Computed values

## NaCu3F7 (C2/c)
r²SCAN results
magnetic moment per atom: 0.0 μB/atom

## TiAg (Fd-3m)
GGA-PBEsol results
remark: doubtful: the cell isn't fully relaxed
magnetic moment per atom: 0.0 μB/atom

## Nb3N (P6322)
r²SCAN results
magnetic moment per atom: 0.0 μB/atom

## chromium sulfide chloride, two-dimensional crystal
HISS results
magnetic moment per atom: 1.0 μB/atom